Calculated properties

r2SCAN + SOC predicts that Al3Ba3N5 (P-1, No. 2) has a spin splitting of the valence band of 0.00 meV, a k-linear spin-splitting coefficient of the valence band of 0.00 eV Å, a conduction band spin-splitting energy of 0.00 meV and a k-linear conduction-band spin-splitting coefficient of 0.00 eV Å.